Computed values

[r2SCAN] Si–O glass (33.3 at.% Si and 66.7 at.% O), Hf_Si defect, averaged over sites, E_F = E_VBM, μ_Hf from hcp Hf and μ_Si from elemental Si (remark: the same calculation in HSE06 failed its lab check; a learned potential made the glass): formation energy in charge state 0 = -0.85 eV, formation energy in charge state -1 = 5.59 eV
[r²SCAN+rVV10] Cd5TeS4 (P3m1, no. 156): formation energy = -0.70 eV per atom
[r2SCAN] U3Fe2C5 (I4/mmm, no. 139): U 6d PDOS at E_F (states/eV/U atom) = 0.24, U 5f PDOS at E_F (states/eV/U atom) = 2.13, Fe 3d PDOS at E_F (states/eV/Fe atom) = 0.60, C 2p PDOS at E_F (states/eV/C atom) = 0.11
[r2SCAN] Ag7Zn2InSb2 (Cmmm, no. 65): ε_2^inter(0.5 eV) = 115, ε_2^inter(0.75 eV) = 77, ε_2^inter(1 eV) = 43, ε_2^inter(1.25 eV) = 36, ε_2^inter(1.5 eV) = 29, ε_2^inter(2 eV) = 21